DFT results

| crystal | space group | case | method | result |
|---|---|---|---|---|
| GdPtSi | #109 | (110) surface plane, slab thickness = 4.3 Å | DFT (r2SCAN) | net magnetic moment μ 2.48 μB per atom |
| Cu2Al2TeS3 | C2 | at 300 K | DFT (r2SCAN) | lattice thermal conductivity κL 5.7 W/m·K; phonon thermal conductivity of the isotopically pure crystal 5.8 W/m·K; phonon thermal conductivity κph in grains of size 100 nm 2.3 W/m·K; lattice thermal diffusivity 3.2 mm²/s; constant-volume heat capacity 1.81 MJ/(m³ K); heat-capacity-weighted mean anharmonic linewidth relative to frequency (%) 3.2 |
| CuInSnSe4 | I-4 | - | DFT (PBEsol) | wavenumber of the lowest-lying optical phonon at the Brillouin zone centre (negative if imaginary) 60.79 cm⁻¹; c-axis κ_lat at room temperature 4.204 W/m·K |
| CsLiZrF6 | #149 | - | SCAN | calculated largest spacing between adjacent energy levels near the Fermi level 7.566 eV; calculated energy separation between the highest filled and lowest empty states 7.566 eV |
| Sr2Al6O11 | #58 | H_i center, in the growth regime where the defect forms most readily | r2SCAN with HSE06 band edges | formation energy with the Fermi level at midgap 1.53 eV |
| Ni4Mo3WO16 | C2 | - | hybrid DFT (HSE06) | highest spin moment of any atom 1.720 μB |
| AgTa2F12 | #2 | - | r2SCAN+rVV10 | dE_g/dP -52.1 meV/GPa; calculated hydrostatic deformation potential of the gap (dE_g/dlnV) 1.09 eV; calculated dE_g^dir/d ln V 1.04 eV; relative change in magnetic moment per unit volumetric strain, (dM/M)/(dV/V) 0.03; K 20.9 GPa |
| BaCaAs2O7 | P-1 | - | DFT (r2SCAN) | dimensionless Fröhlich coupling strength for electrons 3.13; polaron binding energy E_pol (electron) 140 meV; conduction-band polaron mass 0.97 m0; dimensionless Fröhlich hole–phonon coupling constant 13.3; effective LO phonon energy ħω_LO 43 meV |
| GdPdSb | #216 | - | hybrid DFT (HSE06) | net magnetic moment μ 2.33 μB per atom |
| Sr2Ni2Zn | #164 | - | r2SCAN+rVV10 | volumetric mass density 4.56 g/cc; signed distance to the hull of all other phases (positive above) -18 meV atom⁻¹; cohesive energy per atom 3.21 eV atom⁻¹; density of states at the Fermi level 0.80 per eV per atom |
| Sc4AsSe3 | #65 | +1% (001) biaxial strain | DFT (r2SCAN) | wavenumber of the lowest-lying optical phonon at the Brillouin zone centre (negative if imaginary) 89.16 cm⁻¹ |
| Li(N2H4)(BH4) | #9 | - | r2SCAN+rVV10 | density-of-states mass of conduction electrons 4.6 m0; conduction band effective density of states Nc at room temperature 2.4e+20 cm^-3; CB1–CB2 separation 0.08 eV; effective mass (holes) 7.4 m0; density-of-states mass md* for holes 11 m0; effective density of states in the valence band at room temperature 8.6e+20 cm^-3 |
| ErFeZn2 | #164 | - | DFT (r2SCAN) | volumetric mass density 8.48 g/cc; signed distance to the hull of all other phases (positive above) 51 meV atom⁻¹; density of states at the Fermi level 0.62 per eV per atom |
| ZrTi4Mn | #12 | - | DFT (r2SCAN) | bulk modulus K 125 GPa |
| Fe3Rh | #123 | (102) surface plane | DFT (r2SCAN) | E_vac − EF 4.69 eV |
| C10H8Br4N2Pt | #7 | - | r2SCAN+rVV10 | number of 2p electrons per carbon atom in filled states 2.8; occupied C 2p band center relative to the valence band maximum -5.13 eV; number of 4p electrons per bromine atom in filled states 5.4; occupied Br 4p band center relative to the valence band maximum -1.21 eV |